Calculated properties

## hexagonal close-packed Os
DFT (PBE) results
cell volume (2 atoms): 28.56 Å³

## HfNiAuSi2 (I-4m2)
DFT (r2SCAN) results
conventional cell volume: 150.6 Å³
number of atoms in the cell: 10

## LiSbS (P4/nmm)
HSE06+D3 results
conventional cell volume: 127.7 Å³
number of formula units Z: 2

## tetragonal SnNbSr2O6 (P4/mmm, #123)
DFT (PBEsol) results
conventional cell volume (10 atoms): 133.6 Å³

## tetragonal Au3Cu2 (I4/mmm, #139)
DFT (r2SCAN) results
volume of the unit cell (Z = 2): 151.5 Å³

## Mg6ZnIn2 (P-62m)
SevenNet-0 (machine-learned potential) results
unit cell volume: 199.2 Å³
number of formula units Z: 1

## triclinic Al4Ga3InSb4As4 (P1, #1)
PET-OMAD-S (machine-learned potential) results
unit cell volume (16 atoms): 422.7 Å³

## Pd2PtSe6 (R-3)
rVV10 results
unit cell volume (hexagonal axes, 27 atoms): 574.3 Å³
volume per atom: 21.27 Å³

## tetragonal Ag4CuAu4 (I-42m, #121)
DFT (r2SCAN) results
unit cell volume (Z = 2): 326.5 Å³

## hexagonal InN (P-6m2, #187)
GFN1-xTB (tight binding) results
unit cell volume: 30.53 Å³
number of formula units Z: 1

## In2O3 (Pnma)
DFT (r2SCAN) results
unit-cell volume: 237.8 Å³
number of atoms in the cell: 20

## monoclinic MoPtSe4 (P2/m, #10)
r²SCAN+rVV10 results
unit-cell volume: 128.9 Å³
number of atoms in the cell: 6
volume per atom: 21.48 Å³

## triclinic ZrCaGeO5 (P-1, #2)
DFT (r2SCAN) results
unit cell volume (Z = 2): 212.8 Å³

## Mg3Ru3Ge2Si (P-62m)
DFT (r2SCAN) results
conventional cell volume: 134.3 Å³
number of atoms in the cell: 9
volume per atom: 14.92 Å³

## TiNbN2 (P2/m)
PET-OMat-S (machine-learned potential) results
volume of the conventional unit cell: 124.0 Å³
number of atoms in the cell: 12

## rhombohedral Ti2BiAgO6 (R3, #146)
DFT (r2SCAN) results
unit cell volume (hexagonal axes, 30 atoms): 358.2 Å³